First-principles data

r²SCAN+rVV10 with HSE06 band edges predicts that NiAl (110) on LaCrO3 (100) (remark: this method failed a lab check: a barrier's change between two metals on one substrate) has a Schottky barrier height for electrons of 2.12 eV and a Schottky barrier height for holes of 2.29 eV.
r²SCAN+rVV10 with HSE06 band edges gives tetragonal Ti$_{5}$Si$_{4}$(001)/tetragonal BaHfN$_{2}$(001) (remark: this method failed a lab check: a barrier's change between two metals on one substrate) a Schottky barrier height for electrons of 0.148 eV and a Schottky barrier height for holes of 1.99 eV.
r²SCAN+rVV10 with HSE06 band edges gives P6/mmm YSi2(11-20) on I41/amd LuVO4(100) (remark: this method failed a lab check: a barrier's change between two metals on one substrate) a Schottky barrier height for electrons of 0.44 eV and a Schottky barrier height for holes of 3.98 eV.
r²SCAN+rVV10 with HSE06 band edges gives the Pd(111)/Sr-ended orthorhombic perovskite-type SrHfO$_{3}$(101) interface a Schottky barrier height for electrons of 3.27 eV.
r²SCAN+rVV10 with HSE06 band edges predicts that P63/mmc La(0001) on P42/mnm TiO2(110) (remark: this method failed a lab check: a barrier's change between two metals on one substrate) has a Schottky barrier height for electrons of 0.38 eV and a Schottky barrier height for holes of 2.99 eV.
r²SCAN+rVV10 with HSE06 band edges predicts that P6/mmm ThNi2(10-10) on F-43m CdTe(110) (remark: this method failed a lab check: a barrier's change between two metals on one substrate) has a Schottky barrier height for electrons of 0.0663 eV and a Schottky barrier height for holes of 1.22 eV.
r²SCAN+rVV10 with HSE06 band edges gives hexagonal ZrNi$_{3}$(10$\bar{1}$1)/SiO$_{2}$(100) [P4$_{1}$2$_{1}$2] (remark: this method failed a lab check: a barrier's change between two metals on one substrate) a Schottky barrier height for electrons of 2.99 eV and a Schottky barrier height for holes of 4.57 eV.
r²SCAN+rVV10 with HSE06 band edges predicts that hexagonal Hf(10$\bar{1}$1)/cubic ZnSe(110) (remark: this method failed a lab check: a barrier's change between two metals on one substrate) has a Schottky barrier height for electrons of 0.23 eV and a Schottky barrier height for holes of 2.11 eV.
r²SCAN+rVV10 with HSE06 band edges gives cubic Ir(110)/orthorhombic BaSiN$_{2}$(010) (remark: this method failed a lab check: a barrier's change between two metals on one substrate) a Schottky barrier height for electrons of 2.27 eV and a Schottky barrier height for holes of 1.87 eV.
r²SCAN+rVV10 with HSE06 band edges gives fcc Ni(100)/tetragonal Zr$_{3}$GeO$_{8}$(001) (remark: this method failed a lab check: a barrier's change between two metals on one substrate) a Schottky barrier height for electrons of 1.27 eV and a Schottky barrier height for holes of 4.45 eV.
r²SCAN+rVV10 with HSE06 band edges predicts that the Au(111)/HfO$_{2}$(100) (polar orthorhombic hafnia type) interface has a Schottky barrier height for electrons of 2.28 eV. Experiment gives Au on HfO2 a Schottky barrier for electrons of 3.7 eV (ALD film on (100) Si, internal photoemission).
r²SCAN with HSE06 band edges gives K on an InAlP$_{2}$(110) substrate (remark: this method failed a lab check: a barrier's change between two contacts on one III–V crystal; this method failed a lab check: a barrier's change between two nitrides or other such compounds on Si or Ge) a Schottky barrier height for electrons of 1.21 eV and a Schottky barrier height for holes of 1.02 eV.
r²SCAN with HSE06 band edges gives RuB$_{2}$ on an AlGaSb$_{2}$(001) substrate (remark: this method failed its lab check) a Schottky barrier height for electrons of 0.39 eV and a Schottky barrier height for holes of 0.45 eV.
r²SCAN+rVV10 with HSE06 band edges gives C15 LuIr$_{2}$(111)/cubic MgSe$_{2}$(100) (remark: this method failed a lab check: a barrier's change between two metals on one substrate) a Schottky barrier height for electrons of 1.46 eV and a Schottky barrier height for holes of 1.21 eV.
r²SCAN+rVV10 with HSE06 band edges gives orthorhombic Y$_{3}$Ge$_{4}$(001)/cubic Cu$_{3}$NbS$_{4}$(110) (remark: this method failed a lab check: a barrier's change between two metals on one substrate) a Schottky barrier height for electrons of 0.93 eV and a Schottky barrier height for holes of 1.65 eV.
r²SCAN+rVV10 with HSE06 band edges predicts that hexagonal Zr(10$\bar{1}$1)/triclinic In$_{4}$Sn$_{3}$O$_{12}$(01$\bar{1}$) (remark: this method failed a lab check: a barrier's change between two metals on one substrate) has a Schottky barrier height for electrons of -0.272 eV and a Schottky barrier height for holes of 3.05 eV.
r²SCAN+rVV10 with HSE06 band edges predicts that rhombohedral Pt$_{3}$Te$_{4}$(0001)/orthorhombic YAlO$_{3}$(110) (remark: this method failed a lab check: a barrier's change between two metals on one substrate) has a Schottky barrier height for electrons of 4.25 eV and a Schottky barrier height for holes of 3.11 eV.
r²SCAN with HSE06 band edges gives WN on a ZnO(10$\bar{1}$0) substrate (remark: this method failed its lab check) a Schottky barrier height for electrons of 0.13 eV and a Schottky barrier height for holes of 2.36 eV.
r²SCAN+rVV10 with HSE06 band edges gives Fm-3m TiN(100) on P-3m1 MgO2H2(0001) (remark: this method failed a lab check: a barrier's change between two metals on one substrate) a Schottky barrier height for electrons of 2.47 eV and a Schottky barrier height for holes of 4.08 eV.
r²SCAN+rVV10 with HSE06 band edges predicts that monoclinic Ta$_{2}$Te$_{3}$(20$\bar{1}$)/cubic ZnSe(110) (remark: this method failed a lab check: a barrier's change between two metals on one substrate) has a Schottky barrier height for electrons of 0.98 eV and a Schottky barrier height for holes of 1.36 eV.
r²SCAN+rVV10 with HSE06 band edges predicts that fluorite-type PrH$_{2}$(111)/cubic Ge(111), lattice match 3 (remark: this method failed a lab check: a barrier's change between two metals on one substrate; 4f levels left out) has a Schottky barrier height for electrons of 0.740 eV and a Schottky barrier height for holes of -0.0691 eV.
r²SCAN with HSE06 band edges predicts that MoSi$_{2}$ on a ZnSe(001) substrate (remark: this method failed a lab check: a barrier's change between two contacts on one III–V crystal; this method failed a lab check: a barrier's change between two nitrides or other such compounds on Si or Ge) has a Schottky barrier height for electrons of 1.30 eV and a Schottky barrier height for holes of 0.994 eV.
r²SCAN+rVV10 with HSE06 band edges predicts that a Td-WTe$_{2}$ contact to ML InSe (remark: this method failed a lab check: a barrier's change between two contacts, against spectra) has a Schottky barrier height for electrons of 0.579 eV and a Schottky barrier height for holes of 1.833 eV.
r²SCAN with HSE06 band edges gives VB on a Si(110) substrate (remark: this method failed its lab check) a Schottky barrier height for electrons of 0.53 eV and a Schottky barrier height for holes of 0.59 eV.